Q: What does r²SCAN+rVV10 give for the CuZn (110)–Nb-ended Nb2AlC (0001) (211 MAX type) interface?
A: The work of separation is 4.09 J/m², the work of adhesion (at most twice the metal's surface energy) is 3.23 J/m², the contact angle is 0 degrees and the spacing is 2.25 Å.

Q: What does r²SCAN+rVV10 give for the Ag (001)–OsO2 (110) (rutile type) interface?
A: The work of separation is 1.45 J/m², the work of adhesion (at most twice the metal's surface energy) is 1.45 J/m², the contact angle is 83 degrees and the spacing is 1.68 Å.

Q: What does r²SCAN+rVV10 give for the BaZrO3 (100) [Pm-3m]/PbBrF (001) [P4/nmm] interface?
A: The work of separation is 0.500 J/m², the shortest distance across is 3.01 Å and the interface dipole is 0.494 eV.

Task: estimate the r²SCAN+rVV10 result for the CuInSe2 (110) [I-42d]/Ga2AsP (112) [P-4m2] [zincblende (110)] interface, coincidence cell 2.
Answer: work of separation 1.43 J/m², shortest distance across 2.20 Å and interface dipole 0.05 eV

Task: estimate the r²SCAN+rVV10 result for I-4 ZnAl2Te4(100) on Cmc21 BaMgF4(010).
Answer: work of separation 0.140 J/m², shortest distance across 3.23 Å and interface dipole -0.0847 eV

Task: estimate the r²SCAN+rVV10 result for the HfC (100) [Fm-3m]/Ba3As14 (001) [P2_1/c] interface (remark: this method failed a lab check: work of separation).
Answer: work of separation 0.664 J/m²

Task: estimate the r²SCAN+rVV10 result for the PtSi (011) [Pnma]/GeTe (11-20) [R3m] interface (remark: this method failed a lab check: work of separation).
Answer: work of separation 1.12 J/m²

Q: What does r²SCAN+rVV10 give for the TiO2 (112) [I4_1/amd]/MnTiO3 (01-12) [R-3] interface?
A: The work of separation is 1.92 J/m², the shortest distance across is 1.89 Å and the interface dipole is 1.23 eV.

Q: What does r²SCAN+rVV10 give for Fd-3m Ge(100) on Pm-3m BaSnO3(100)?
A: The work of separation is 1.86 J/m², the shortest distance across is 1.95 Å and the interface dipole is 0.513 eV.

Q: What does r²SCAN+rVV10 give for the CaF2 (110) [Fm-3m]/V2MoO8 (010) [Cmm2] interface?
A: The work of separation is 1.11 J/m², the shortest distance across is 1.98 Å and the interface dipole is -1.50 eV.

Q: What does r²SCAN+rVV10 give for the ZrTe (10-11) [P-6m2]/CaO (100) [Fm-3m] interface, coincidence cell 2 (remark: this method failed a lab check: work of separation)?
A: The work of separation is 1.03 J/m².

Q: What does r²SCAN+rVV10 give for R-3m B6O(0001) on C2/c Nb2O5(100)?
A: The work of separation is 2.84 J/m², the shortest distance across is 1.41 Å and the interface dipole is -0.09 eV.

Q: What does r²SCAN+rVV10 give for the Pd2B (110) [Pnnm]/CaZn2As2 (0001) [P-3m1] interface (remark: this method failed a lab check: work of separation)?
A: The work of separation is 1.72 J/m².

Task: estimate the r²SCAN+rVV10 result for bilayer NbOBr2.
Answer: work of separation 0.229 J/m², shear stiffness 19.8 GPa/nm and gap between the layers' outermost nuclei 2.558 Å

Q: What does r²SCAN+rVV10 give for the YTaO4 (11-1) [P2/c]/Cu2MgSiS4 (010) [Pmn2_1] interface?
A: The work of separation is 0.70 J/m², the shortest distance across is 2.09 Å and the interface dipole is -0.98 eV.

Q: What does r²SCAN+rVV10 give for the Ni3Sn4 (001) [C2/m]/RbCl (100) [Fm-3m] interface (remark: this method failed a lab check: work of separation)?
A: The work of separation is 0.27 J/m².

Q: What does r²SCAN+rVV10 give for the InGaP2 (100) [P-4m2] [zincblende (110)]/ZnGeP2 (101) [I-42d] interface?
A: The work of separation is 1.06 J/m², the shortest distance across is 2.23 Å and the interface dipole is -0.0702 eV.

Q: What does r²SCAN+rVV10 give for the MgMoO4 (010) [C2/m]/BiVO4 (110) [C2/c] interface, coincidence cell 2?
A: The work of separation is 0.391 J/m², the shortest distance across is 2.08 Å and the interface dipole is 0.571 eV.

Task: estimate the r²SCAN+rVV10 result for the SrBiO3 (011) [P2_1/c]/InGaN2 (100) [Pmc2_1] [wurtzite (11-20)] interface.
Answer: work of separation 1.29 J/m², shortest distance across 2.13 Å and interface dipole -1.31 eV

Task: estimate the r²SCAN+rVV10 result for the CaF2 (111) [Fm-3m]/SrGd2O4 (001) [Pnma] interface.
Answer: work of separation 1.06 J/m², shortest distance across 2.24 Å and interface dipole -0.18 eV

Task: estimate the r²SCAN+rVV10 result for the TiSi (210) [Pnma]/TeO3 (01-12) [R-3c] interface (remark: this method failed a lab check: work of separation).
Answer: work of separation 5.68 J/m²

Task: estimate the r²SCAN+rVV10 result for the NdCuS2 (001) [P2_1/c]/RbSmS2 (0001) [R-3m] interface.
Answer: work of separation 0.21 J/m², shortest distance across 3.16 Å and interface dipole 1.86 eV

Task: estimate the r²SCAN+rVV10 result for the Ta4AlC3 (0001) [P6_3/mmc]/YMg (111) [Pm-3m] interface.
Answer: work of separation 3.29 J/m², shortest distance across 2.92 Å and contact potential 1.64 eV

Task: estimate the r²SCAN+rVV10 result for the KAuO2 (011) [Pmmm]/NiF2 (110) [P4_2/mnm] interface.
Answer: work of separation 1.63 J/m², shortest distance across 2.01 Å and interface dipole -2.04 eV

Q: What does r²SCAN+rVV10 give for the SnSe2 (0001) [P-3m1]/BaAu2P4 (011) [Fddd] interface?
A: The work of separation is 0.61 J/m², the shortest distance across is 2.31 Å and the interface dipole is 0.38 eV.

Task: estimate the r²SCAN+rVV10 result for the BeO (10-10) [P6_3mc]/Ag2BaS2 (10-11) [P-3m1] interface.
Answer: work of separation 0.61 J/m², shortest distance across 2.48 Å and interface dipole 0.37 eV

Q: What does r²SCAN+rVV10 give for the Li (100) [Im-3m]/Co2B (110) [I4/mcm] interface, coincidence cell 4?
A: The work of separation is 2.67 J/m², the shortest distance across is 2.39 Å and the contact potential is -1.86 eV.

Q: What does r²SCAN+rVV10 give for the TmIn3 (110) [Pm-3m]/HfO2 (11-1) [P2_1/c] interface, coincidence cell 2 (remark: this method failed a lab check: work of separation)?
A: The work of separation is 1.38 J/m².

Task: estimate the r²SCAN+rVV10 result for the Cu2SiS3 (010) [Cc]/GaSb (110) [F-43m] interface.
Answer: work of separation 0.55 J/m², shortest distance across 2.41 Å and interface dipole 0.73 eV

Task: estimate the r²SCAN+rVV10 result for R3m MoS2(0001) on F-43m GaN(111)A.
Answer: work of separation 0.530 J/m², shortest distance across 1.61 Å and interface dipole 0.150 eV

Task: estimate the r²SCAN+rVV10 result for the PtS (112) [P4_2/mmc]/Si (100) [Fd-3m] interface, coincidence cell 3.
Answer: work of separation 2.33 J/m², shortest distance across 2.19 Å and interface dipole 0.691 eV

Q: What does r²SCAN+rVV10 give for the In (110) [I4/mmm]/LaRu2 (100) [Fd-3m] interface?
A: The work of separation is 2.57 J/m², the shortest distance across is 2.69 Å and the contact potential is 0.340 eV.